Computed values

formula; space group; method; result
Sr4AlSb4; No. 137; r²SCAN+rVV10; "mean Bader charge (Sr) 1.41 e; mean Bader charge (Al) 1.57 e; mean Bader charge (Sb) -1.81 e"
Sc2NiCu; P4/mmm; r2SCAN; magnetic moment 0.00 μB/atom